First-principles data

intermetallic La$_2$Au$_3$GaAl$_4$ [P$\bar{4}$m2] by r²SCAN → formation energy relative to the convex hull 0.0 meV atom⁻¹, E$_{coh}$ 4.33 eV atom⁻¹, electronic DOS g(E$_F$) 0.37 per eV per atom, bare linear specific-heat coefficient γ$_b$ 8.7 mJ/(mol K²), calculated density 8.41 g/cc, energy of formation including the spin-orbit interaction -0.828 eV atom⁻¹
thorium plutonium nitride ThPu$_2$N$_4$ [Cmcm] by r²SCAN → formation energy relative to the convex hull 3 meV atom⁻¹, E$_{coh}$ 6.07 eV atom⁻¹, electronic DOS g(E$_F$) 0.13 per eV per atom, bare linear specific-heat coefficient γ$_b$ 2.10 mJ/(mol K²), calculated density 12.05 g/cc, energy of formation including the spin-orbit interaction -1.597 eV atom⁻¹
nickel iridium boride Ni$_3$Ir$_2$B$_2$ [C2/m] by r²SCAN → formation energy relative to the convex hull 59 meV atom⁻¹, E$_{coh}$ 5.97 eV atom⁻¹, electronic DOS g(E$_F$) 0.78 per eV per atom, bare linear specific-heat coefficient γ$_b$ 12.81 mJ/(mol K²), calculated density 13.59 g/cc, energy of formation including the spin-orbit interaction -0.169 eV atom⁻¹
gadolinium tin oxide Gd$_5$Sn$_3$O [I4/mcm] by r²SCAN → formation energy relative to the convex hull 0.0 meV atom⁻¹, E$_{coh}$ 5.04 eV atom⁻¹, electronic DOS g(E$_F$) 0.33 per eV per atom, bare linear specific-heat coefficient γ$_b$ 7.02 mJ/(mol K²), calculated density 8.09 g/cc, energy of formation including the spin-orbit interaction -1.404 eV atom⁻¹
intermetallic HfPd$_6$Pt [P4/mmm] by r²SCAN → formation energy relative to the convex hull 61 meV atom⁻¹, E$_{coh}$ 5.05 eV atom⁻¹, electronic DOS g(E$_F$) 0.81 per eV per atom, bare linear specific-heat coefficient γ$_b$ 15.28 mJ/(mol K²), calculated density 13.62 g/cc, energy of formation including the spin-orbit interaction -0.470 eV atom⁻¹
intermetallic Ti$_3$Cu$_4$Sn$_4$ [Immm] by r²SCAN → formation energy relative to the convex hull 135 meV atom⁻¹, E$_{coh}$ 3.95 eV atom⁻¹, electronic DOS g(E$_F$) 0.37 per eV per atom, bare linear specific-heat coefficient γ$_b$ 9.7 mJ/(mol K²), calculated density 7.50 g/cc, energy of formation including the spin-orbit interaction -0.070 eV atom⁻¹
intermetallic MnZn$_2$ [P6/mmm] by r²SCAN → formation energy relative to the convex hull 0.0 meV atom⁻¹, E$_{coh}$ 2.17 eV atom⁻¹, electronic DOS g(E$_F$) 0.30 per eV per atom, bare linear specific-heat coefficient γ$_b$ 2.13 mJ/(mol K²), calculated density 7.17 g/cc
Pd3AgAu12 [P4/mmm] by r²SCAN → formation energy relative to the convex hull 3 meV atom⁻¹, E$_{coh}$ 3.60 eV atom⁻¹, electronic DOS g(E$_F$) 0.35 per eV per atom, bare linear specific-heat coefficient γ$_b$ 13.3 mJ/(mol K²), calculated density 17.06 g/cc, energy of formation including the spin-orbit interaction -0.086 eV atom⁻¹